Computed values

Ca6GeO8 [Fm-3m]; r2SCAN; low-frequency dielectric constant: 11.6
Mo2Nb3Ru [P4/mmm]; r2SCAN; CIE L*: 84; a* value: -2; CIE 1976 b* coordinate: 6; CIE 1976 a,b chroma: 6
Pd2Te3 [R-3c]; r2SCAN+rVV10; λ_dip (reflectance): 660 nm; reflectivity at the dip wavelength: 58 %
Al3Y2 [Cmce]; r2SCAN; worst-axis ρ0λ: 33.2 ×10⁻¹⁶ Ω m²
MoNiP2 [P63/mmc]; r2SCAN; one-dimensional rms displacement of Mo atoms at 0 K: 0.031 Å; one-dimensional rms displacement of Ni atoms at 0 K: 0.041 Å; one-dimensional rms displacement of P atoms at 0 K: 0.043 Å
Ag2Ba3Pt2Zn4 [P-3m1]; r2SCAN; number of 3d electrons per zinc atom in filled states: 10; DOS-weighted average of E − EF over occupied Zn 3d states: -7.51 eV
PtRhScTi [F-43m]; r2SCAN; Sc-3d N(EF) per eV per Sc atom: 0.50; Ti-3d N(EF) per eV per Ti atom: 1.66; Rh-4d N(EF) per eV per Rh atom: 0.65; Pt-5d N(EF) per eV per Pt atom: 0.46
calcite-type strontium carbonate; r2SCAN; conduction-band effective mass: 0.72 m_e
amorphous Zn0.8Sn0.2O1.2; r2SCAN+rVV10 (remark: a learned potential made the glass); density: 5.87 g/cm^3
HgAuO2 [P-1]; r2SCAN shifted to the HSE06 gap; calculated absorption onset relative to the band gap: 0.65 eV; photon energy at which the direct absorption coefficient reaches 10 μm⁻¹: 2.54 eV; optical absorption coefficient for vertical transitions at a wavelength of 589 nm: 4.1 per μm; ideal PCE at 0.5 μm absorber thickness (direct transitions only): 14.2 %
chalcopyrite CdSiAs2 [I-42d], temperature: 300; Boltzmann equation in PET-MAD, on a structure that the potential relaxed and DFT didn't; Tr(κL)/3 at 300 K (BTE, ML interatomic potential): 8.63 W/(m·K); lattice thermal conductivity along the most conductive direction at 300 K from the Boltzmann transport equation with a machine-learned potential: 8.83 W/(m·K); min. principal κL (300 K, BTE, MLIP): 8.24 W/(m·K); ratio of maximum to minimum directional lattice thermal conductivity at 300 K from the Boltzmann transport equation with a machine learning interatomic potential: 1.07; directionally averaged lattice thermal conductivity κL of the isotopically pure crystal at 300 K from the phonon BTE with an ML potential: 8.76 W/(m·K); mode-averaged relative phonon linewidth ⟨Γ/ω⟩ (MLFF + BTE, 300 K): 0.91 %
Hg3SeTe5Zn3 [P3m1]; PET-MAD-S 1.6 (machine-learned potential); bulk modulus K: 44 GPa
AuZn5 [P-62m], -0.5% biaxial strain in the (0001) plane; LDA; N(E) within ~0.2 eV of EF: 0.182 states/eV per atom
BiCs4Na2Sb [P-6m2]; r2SCAN+rVV10; main component Vzz of the EFG tensor at Bi: -6.55 ×10²¹ V/m²; EFG asymmetry parameter η at the Bi site: 0.00; abs(CQ) for Bi: 66.9 MHz; max. NQR freq. (Bi): 11.1 MHz; main component Vzz of the EFG tensor at Sb: -4.32 ×10²¹ V/m²; EFG asymmetry parameter η at the Sb site: 0.00
HgZnSn2As4 [I-4]; PBEsol; calculated band gap: 0.00 eV
GaMoTaTi [P4mm]; r2SCAN; main component Vzz of the EFG tensor at Ti: -1.84 ×10²¹ V/m²; EFG asymmetry parameter η at the Ti site: 0.00; abs(CQ) for Ti: 11.0 MHz; max. NQR freq. (Ti): 2.36 MHz; main component Vzz of the EFG tensor at Ta: -3.89 ×10²¹ V/m²; EFG asymmetry parameter η at the Ta site: 0.00
AuGe4K3 [Pmmn], p-type carriers; r2SCAN with spin–orbit coupling (remark: The undoped crystal's own electrons and holes change the coefficient by 10 μV/K or more up to 10¹⁸ per cm³ at 900 K, and the second set's often at heavier doping and lower temperature too. Those values hang on the gap, and on giving electrons and holes the same relaxation time. r2SCAN usually makes a gap too narrow. HSE06 gives these bands a gap of 1.13 eV); thermopower S with 1e+18 carriers/cm³ at 900 K: 380 μV/K; thermopower S with 1e+19 carriers/cm³ at 900 K: 501 μV/K; thermopower S with 1e+20 carriers/cm³ at 900 K: 313 μV/K; thermopower S with 1e+21 carriers/cm³ at 900 K: 142 μV/K
AmGeO [R-3m]; r2SCAN shifted to the HSE06 gap; calculated absorption onset relative to the band gap: 0.37 eV; photon energy at which the direct absorption coefficient reaches 10 μm⁻¹: 1.53 eV; optical absorption coefficient for vertical transitions at a wavelength of 589 nm: 26 per μm; ideal PCE at 0.5 μm absorber thickness (direct transitions only): 22.0 %
Cu3Mo4O12 [R-3]; r2SCAN+U shifted to the HSE06 gap; calculated absorption onset relative to the band gap: 0.01 eV; photon energy at which the direct absorption coefficient reaches 10 μm⁻¹: 0.97 eV; optical absorption coefficient for vertical transitions at a wavelength of 589 nm: 36 per μm; ideal PCE at 0.5 μm absorber thickness (direct transitions only): 6.3 %
CrGa2S4 [P-1]; r2SCAN+rVV10; number of 4s electrons per gallium atom in filled states: 1.0; barycentre of the filled part of the Ga 4s band referenced to the valence band edge Ev: -9.49 eV; number of 4p electrons per gallium atom in filled states: 1.6; number of 3d electrons per chromium atom in filled states: 4.8; barycentre of the filled part of the Cr 3d band referenced to the valence band edge Ev: -2.46 eV; number of 3p electrons per sulfur atom in filled states: 4.6
Zn(NH3)CO3 [Pna21], N-on-O antisite defect, on the 4a site, fractional coordinates 0.01, 0.11, 0.72; r2SCAN+rVV10 with HSE06 band edges; no. of unpaired electrons for defect charge 0: 1; no. of unpaired electrons for defect charge -1: 0.00
GaIn5P5Sb [Pmm2]; r2SCAN; conduction-band effective mass: 0.06 m_e
Pd2Y3Zn3 [P-62m]; r2SCAN; shear modulus: 23.5 GPa; tensile modulus: 63.9 GPa; lateral contraction ratio ν: 0.36; density: 6.70 g/cm^3; incompressibility K: 76.9 GPa; universal anisotropy index A^U: 0.34
MnRhSnO6 [P42nm]; r2SCAN+U; shear modulus: 97.4 GPa; tensile modulus: 256 GPa; lateral contraction ratio ν: 0.31; density: 6.47 g/cm^3; incompressibility K: 228 GPa; universal anisotropy index A^U: 2.1